Q: What does SevenNet-l3i5 (machine-learned potential) give for thallium gallium selenide (TlGaSe2) (I4/mcm)?
A: The unit cell volume (16 atoms) is 442.9 Å³.

Q: What does GGA-PBEsol give for Ni2CeSi2 (I4/mmm)?
A: The unit cell volume (Z = 2) is 150.1 Å³.